First-principles data

Ni3B2O6 in Pnnm
functional: PBE0
remark: in its own antiferromagnetic order
total magnetic moment per formula unit: 0.00 μB